Simulation summary

B2 ZrPt by DFT (r2SCAN) -> cell volume 37.34 Å³, number of atoms in the cell 2
ordered Ti₀.₂₅Zr₀.₇₅ (#221) by WC -> cell volume 83.83 Å³, number of atoms in the cell 4
orthorhombic PdSe2 (Pbca) by revPBE+D3 -> cell volume (Z = 4) 232.0 Å³
SrIrCoB2 (I-4m2) by DFT (r2SCAN) -> cell volume (Z = 2) 150.9 Å³
Ba₂Zn₃Se₅ (#36) by DFT (r2SCAN) -> cell volume (40 atoms) 1170 Å³
AuBi2I (P-3m1) by DFT (r2SCAN) -> cell volume 135.1 Å³, number of atoms in the cell 4
Ag2AlBS4 (C2) by PET-OMAD-S (machine-learned potential) -> cell volume 290.3 Å³, number of formula units Z 2
MgCd₃S₂Se₂ (#160) by PET-MAD-S 1.6 (machine-learned potential) -> cell volume (hexagonal axes) 502.6 Å³, number of formula units Z 3, volume per atom 20.94 Å³
V2MnCo (P4/mmm) by DFT-PBEsol -> cell volume (4 atoms) 45.96 Å³, volume per atom 11.49 Å³
Cu₂GaFeTe₄ (#82) by DFT (LDA) -> cell volume (Z = 2) 397.1 Å³
Mg₂Si (#225) by PET-OMAD-S (machine-learned potential) -> cell volume 252.7 Å³, number of atoms in the cell 12
AgHgAsS3 (Cc) by DFT (r2SCAN) -> cell volume 544.6 Å³, number of atoms in the cell 24, volume per atom 22.69 Å³
SrP (#189) by HSE06+D3 -> cell volume (12 atoms) 322.4 Å³
Ta₇Rh₃B₈ (#191) by DFT-PBE -> cell volume (Z = 1) 207.0 Å³
Ga₄P₃Bi (#121) by DFT (LDA) -> cell volume (16 atoms) 355.6 Å³
BiIn₂AsS₂ (#156) by rev-vdW-DF2 -> cell volume 168.7 Å³, number of formula units Z 1
LuAcCl6 (P312) by r²SCAN+rVV10 -> cell volume (8 atoms) 267.7 Å³
Ag₃Zn₂Al₆ (#166) by DFT (r2SCAN) -> cell volume (hexagonal axes, 33 atoms) 529.0 Å³
VCo₂Sn (#225) by PET-OMat-S (machine-learned potential) -> cell volume (Z = 4) 217.7 Å³
BaGaBi (P3m1) by DFT-PBEsol -> cell volume 97.64 Å³, number of formula units Z 1
ordered Mg₀.₂₅Zn₀.₇₅O (#160) by rigid-ion Morse (force field) -> cell volume (hexagonal axes) 282.4 Å³, number of atoms in the cell 24
PdAsSe (#198) by DFT (r2SCAN) -> cell volume (Z = 4) 231.7 Å³
MgAu₃ (#221) by SevenNet-0 (machine-learned potential) -> cell volume (Z = 1) 71.33 Å³
Cs₄TeSeS₄ (#8) by DFT (LDA) -> cell volume (20 atoms) 640.8 Å³
Ti₂MnCo₉ (#160) by DFT (r2SCAN) -> cell volume (hexagonal axes, 36 atoms) 420.8 Å³
BaCaLaRuO₆ (#4) by DFT (r2SCAN) -> cell volume (Z = 2) 307.4 Å³
CaNb2Ru3 (P4/mmm) by rev-vdW-DF2 -> cell volume (6 atoms) 103.0 Å³
Sc₂GaN₃ (#139) by hybrid DFT (HSE06) -> cell volume 129.7 Å³, number of formula units Z 2
CaC₂N₂Se₂ (#15) by DFT-PBEsol -> cell volume (28 atoms) 509.4 Å³
TlAuS₂ (#74) by hybrid DFT (HSE06) -> cell volume 374.7 Å³, number of formula units Z 4
NbMo5CN5 (Pm) by DFT (r2SCAN) -> cell volume (12 atoms) 122.9 Å³
Pt₃Ag₅ (#65) by DFT-PBEsol -> cell volume (Z = 2) 254.4 Å³